DFT results

ordered Hg0.5Zn0.5Se2C2N2 in I-4 was studied in DFT (r2SCAN), where its electric field gradient V_zz at N equals -3.27 ×10²¹ V/m², its EFG asymmetry (N) equals 0.50, its magnitude of e²qQ/h at the N site equals 1.62 MHz, its highest N NQR frequency equals 1.42 MHz, its electric field gradient V_zz at Se equals 53.2 ×10²¹ V/m² and its EFG asymmetry (Se) equals 0.65.
rubidium metavanadate (RbVO3) in Pbcm (300 K) was studied in DFT (r2SCAN), where its frequency ω at which the normalized cumulative κ_L of 100 nm grains reaches 90% equals 793 cm^-1.
Pd8AlGe2 in C2/m was studied in DFT (r2SCAN), where its average volume per atom equals 15.0 A^3/atom.
Ag2VF6 in P2_1/c was studied in r²SCAN+U, where its average Bader volume per Ag atom equals 18.1 Å³, its average Bader volume per V atom equals 6.4 Å³ and its average Bader volume per F atom equals 13.3 Å³.
Mobile electrons in CsNaSe in P4/nmm was studied in r²SCAN with spin–orbit coupling, where its absolute Seebeck coefficient S(T = 600 K) at doping level N = 1e+18 cm⁻³ equals -436 uV/K, its absolute Seebeck coefficient S(T = 600 K) at doping level N = 1e+19 cm⁻³ equals -248 uV/K and its absolute Seebeck coefficient S(T = 600 K) at doping level N = 1e+20 cm⁻³ equals -126 uV/K.
The Al_Ta defect in B-tantala was studied in hybrid DFT (HSE06) (remark: further charges may be stable), where its ZPL of the conduction-band-to-defect transition (initial charge state -1) equals 3.44 eV, its E_rel (e⁻ capture at q = -1) equals 1.75 eV, its average phonon energy for electron capture in charge state -1 equals 55 meV, its Huang–Rhys factor S (lower bound, electron capture, q = -1) equals 32.1, its classical ΔE_b for nonradiative electron capture at charge -1 equals 0.41 eV and its vertical emission energy for radiative electron capture by the -1 state equals 1.69 eV.
lithium indium telluride (LiInTe2) in P-3m1 (ε_[11-20] = -1.5%, uniaxial) was studied in DFT (r2SCAN), where its average volume per atom equals 27.2 A^3/atom.
MgZr3O in Pm-3m was studied in DFT (r2SCAN) (remark: metallic, and in good metals electrons carry most of the heat), where its Pugh's ductility index (B/G) equals 5.06, its longitudinal sound velocity v_L equals 5.22 km/s, its transverse sound velocity equals 2.06 km/s, its mean sound velocity v_m equals 2.34 km/s, its Debye temperature T_D equals 264 K and its minimum lattice thermal conductivity equals 0.75 W m⁻¹ K⁻¹.
Within DFT (r2SCAN), Sc3NiCu2 in Cmmm is found to have a DOS at E_F of 0.60 per eV per atom.
Within DFT (r2SCAN), PtCuAl in C2/m is found to have a Re(ε) at 633 nm of -8.8 and an imaginary dielectric function ε_2(633 nm) of 10.
Within r²SCAN+rVV10, spinel Tm2MgSe4 is found to have an average volume per atom of 26.9 A^3/atom.
Ba5Sb3 in P63/mcm was studied in r²SCAN+rVV10, where its average partial charge on barium by Bader partitioning equals 1.19 e and its average partial charge on antimony by Bader partitioning equals -1.88 e.
Ac3Ni2MnO9 in P-3m1 was studied in r²SCAN+U, where its net magnetization equals 0.40 μB per atom.
Within r²SCAN+rVV10, Rb5Pb3Br12 in P-62m is found to have a DOS at E_F of 0.41 per eV per atom.
Sc6AgTe2 in Pnma was studied in DFT (r2SCAN), where its DOS at E_F equals 0.83 per eV per atom.
Within r²SCAN with spin–orbit coupling, electrons in SrSm2Al2O7 in I4/mmm is found to have an absolute Seebeck coefficient S(T = 600 K) at doping level N = 1e+18 cm⁻³ of -518 uV/K, an absolute Seebeck coefficient S(T = 600 K) at doping level N = 1e+19 cm⁻³ of -322 uV/K, an absolute Seebeck coefficient S(T = 600 K) at doping level N = 1e+20 cm⁻³ of -143 uV/K and an absolute Seebeck coefficient S(T = 600 K) at doping level N = 1e+21 cm⁻³ of -38 uV/K.
Within DFT (r2SCAN), Sr2InGe in P2_1/m is found to have a Sr 4d projected DOS at the Fermi level (states/eV per Sr atom) of 0.43, an In 5s projected DOS at the Fermi level (states/eV per In atom) of 0.011, an In 5p projected DOS at the Fermi level (states/eV per In atom) of 0.77, a Ge 4s projected DOS at the Fermi level (states/eV per Ge atom) of 0.007 and a Ge 4p projected DOS at the Fermi level (states/eV per Ge atom) of 0.26.
NdRuSi2 in P2_1/m was studied in DFT (r2SCAN), where its superconducting gap Δ neglecting 4f magnetic moments equals 0.17 meV, its relative variation of the superconducting energy gap with 4f local moments excluded equals 66 %, its London penetration depth λ_L without 4f magnetic moments equals 65 nm, its SC coherence length (4f electrons treated as nonmagnetic) equals 410 nm, its electronic heat capacity coefficient renormalised by electron-phonon coupling equals 5.8 mJ/(K² mol of formula units) and its total density of states at E_F (spin up + spin down) equals 0.42 per eV per atom.
Ca3Cu2Zn2P4 in P-3m1 was studied in HSE06 with spin–orbit coupling, where its intrinsic conductivity per unit relaxation time (σ/τ) at T = 600 K equals 0.018 ×10¹⁸ per Ω m s and its intrinsic conductivity per unit relaxation time (σ/τ) at T = 900 K equals 0.26 ×10¹⁸ per Ω m s.
Na2Be4(B2O5)(BO3)2 in P1 was studied in DFT-PBEsol, where its cell parameter a equals 8.849 Å, its lattice constant b equals 12.775 Å, its unit-cell edge length c equals 15.261 Å, its unit cell angle ∠(b, c) equals 89.99 °, its β equals 89.97 ° and its lattice angle γ equals 69.65 °.
Hf4Pt4TlInSb2 in I-4 was studied in r²SCAN+rVV10, where its reciprocal of the direction-averaged inverse hole effective mass equals 0.389 m₀.
Within r²SCAN+rVV10, Ca2CuZn in R3m is found to have an electric field gradient V_zz at Cu of 3.63 ×10²¹ V/m², an EFG asymmetry (Cu) of 0.00, a magnitude of e²qQ/h at the Cu site of 19.3 MHz, a highest Cu NQR frequency of 9.65 MHz, an electric field gradient V_zz at Zn of 5.83 ×10²¹ V/m² and an EFG asymmetry (Zn) of 0.00.
CsCuO2 in Cmcm was studied in DFT (r2SCAN), where its modulus of rigidity (G) equals 13 GPa and its Young's modulus equals 35 GPa.
Within DFT (r2SCAN), Ga2Al4O9(0001) in P-3c1 (Ga termination above 3 O, from the bulk band edges) is found to have a surface EA of 1.10 eV.